Co3Cu (P-6m2); rSCAN (remark: another spin order may be lower); net moment per formula unit 5.24 μB
red bronze Mo3KO9; rVV10; magnetic moment 0.00 μB per formula unit
Ti2Ni9Si (R-3m); r²SCAN; magnetic moment 0.00 μB per formula unit
FeNi5Rh2 (I4/mmm); r²SCAN; magnetic moment 9.09 μB per formula unit
Cr2Te2ICl (Pmm2); r²SCAN+rVV10; total magnetization per formula unit 6.10 μ_B
SnSc3 (I4/mmm); r²SCAN; magnetic moment 0.94 μB per formula unit
Mg13Se7S6 (R-3); r²SCAN; magnetic moment 0.00 μB per formula unit
Cs4AsF3 (Cmcm); r²SCAN+rVV10; total spin moment 0.00 μB/formula unit
HfRb2Br6 (P-3m1); r²SCAN+rVV10; magnetic moment per formula unit 0.00 μB
diyttrium carbide electride; r²SCAN+rVV10; net magnetic moment 0.29 μB per formula unit
Fe2PCl (P4mm); LDA (remark: another spin order may be lower); total spin moment 4.21 μB/formula unit
Pd12Mn3V (P4/mmm); r²SCAN; total magnetic moment 13.29 μB/formula unit
MnAl3 (Fmmm); r²SCAN (remark: another spin order may be lower); net magnetic moment 1.94 μB per formula unit
CoTeMoO6 (P21212); r²SCAN+rVV10 (remark: not the ground state); total spin moment 3.00 μB/formula unit
BaCrSi2O7 (Cmcm); r²SCAN (remark: another spin order may be lower); net magnetic moment 2.00 μB per formula unit
W2BiEuO9 (Pnma); PBE0; net moment 6.00 μB/formula unit
EuRaTe2 (R-3m); r²SCAN+rVV10; magnetic moment per formula unit 7.0 μB
Hf2Ge3 (Pmmn); r²SCAN+rVV10; net magnetic moment 0.00 μB per formula unit
In2AgCoBa (I4mm); PBEsol (remark: doubtful); total spin moment 0.37 μB/formula unit
NaPrTe2 (Fd-3m); r²SCAN+rVV10 (remark: 4f moments left out); net moment per formula unit 0.00 μB
Ca2NiAg (Pnma); r²SCAN (remark: the magnetic order is undecided); magnetic moment per formula unit 0.2 μB
YCuMnGe2 (I-4m2); PBEsol; magnetic moment 3.08 μB/formula unit
Hf6C5H (C2/m); r²SCAN; total spin moment 0.00 μB/formula unit
SnMgTl2Se4 (I-42m); r²SCAN+rVV10; total magnetic moment 0.00 μB per formula unit
Cd8Ni4Na (I4/mmm); r²SCAN; total spin moment per formula unit 0.00 μB
CuAl2-type dimanganese boride; LDA; total magnetic moment per formula unit 0.00 μB
Co4Na3As4 (I-43m); r²SCAN; total magnetic moment per formula unit 0.00 μB
karrooite (MgTi2O5) (Cmcm); r²SCAN+U; magnetic moment per formula unit 0.00 μB
ZrTaCr2C4 (R-3m); r²SCAN (remark: another spin order may be lower); total magnetic moment 4.38 μB per formula unit
GaHg2AgTe4 (I-42m); HSE06+D3; net magnetic moment 0.00 μB per formula unit
Au7Fe (Fm-3m); r²SCAN+rVV10 (remark: not the ground state); net magnetic moment 3.25 μB per formula unit
ScFe4Sb12 (Im-3); r²SCAN; total spin moment 0.00 μB/formula unit